Calculated properties

Within PBEsol, chalcopyrite MgSiAs2 [I-42d] is found to have a volume of the unit cell of 374.1 Å³ and a number of formula units Z of 4.
Ag9Zn2 [#12] was studied in r2SCAN, where its cell volume (Z = 2) equals 367.5 Å³.
Within r2SCAN, LiGd2RhO6 [P21/c] is found to have a cell volume V (Z = 2) of 228.4 Å³.
CrCo2 [Immm] was studied in PBEsol, where its unit-cell volume (Z = 2) equals 61.90 Å³.
Within HSE06, Cd2SbI [#122] is found to have a volume of the conventional unit cell of 615.8 Å³, a number of formula units Z of 4 and a volume per atom of 38.49 Å³.
Within r2SCAN+rVV10, LiBaAs [#187] is found to have a volume of the conventional unit cell (Z = 1) of 80.37 Å³ and a volume per atom of 26.79 Å³.
PbCdSe2 [#166] was studied in PBE, where its conventional cell volume (hexagonal axes) equals 318.9 Å³ and its number of atoms in the cell equals 12.
KGaOSe [#25] was studied in SevenNet-0 (machine-learned potential), where its conventional cell volume equals 93.11 Å³ and its number of formula units Z equals 1.
Within PET-OMat-S (machine-learned potential), Ti2Ir3CuSi4 [P-4m2] is found to have a unit cell volume (Z = 1) of 149.8 Å³.
Within PET-OMat-S (machine-learned potential), TiCoCuAl [#99] is found to have a volume of the conventional unit cell of 52.55 Å³ and a number of atoms in the cell of 4.
Yb2HfZrSb2 [P-4m2] was studied in r2SCAN+rVV10, where its volume of the unit cell equals 152.0 Å³ and its number of formula units Z equals 1.
Within r2SCAN, Sc3Ni2Cu3 [#189] is found to have a unit cell volume (8 atoms) of 124.4 Å³.
WSBr4 (tungsten sulfide tetrabromide) [#2] was studied in r2SCAN+D3(BJ), where its unit cell volume equals 353.1 Å³, its number of formula units Z equals 2 and its volume per atom equals 29.43 Å³.
Within PBEsol, CaCd2P2 [#164] is found to have a unit-cell volume (5 atoms) of 108.4 Å³ and a volume per atom of 21.69 Å³.
Within PBEsol, ScIn2AlO6 [R3] is found to have a unit cell volume (hexagonal axes, 30 atoms) of 338.8 Å³.
Rb2BeAsH [#11] was studied in r2SCAN+rVV10, where its cell volume (Z = 2) equals 253.6 Å³.
Within r2SCAN+U, Fe4CrO8 [#8] is found to have a unit-cell volume (26 atoms) of 292.8 Å³ and a volume per atom of 11.26 Å³.
Within revPBE+D3(BJ), tetragonal BiOI [P4/nmm] is found to have a conventional cell volume (6 atoms) of 143.7 Å³.
Within PBE, Ho2NiAs2 [#194] is found to have a unit cell volume of 204.8 Å³, a number of formula units Z of 2 and a volume per atom of 20.48 Å³.
Within rev-vdW-DF2, Sn4SSe2Te [#6] is found to have a unit cell volume of 224.9 Å³ and a number of formula units Z of 1.
Pd5Au4Ag2 [#2] was studied in PET-MAD-S 1.6 (machine-learned potential), where its unit cell volume equals 179.8 Å³, its number of atoms in the cell equals 11 and its volume per atom equals 16.34 Å³.
Within PBEsol, KRhSe2 [#160] is found to have a unit cell volume (hexagonal axes, 12 atoms) of 269.1 Å³ and a volume per atom of 22.43 Å³.
Within r2SCAN, Nb2CN [#166] is found to have a unit cell volume (hexagonal axes, Z = 6) of 264.0 Å³.
GaP (gallium monophosphide) was studied in PET-OMat-S+D3(BJ) (machine-learned potential), where its unit cell volume (Z = 4) equals 161.4 Å³.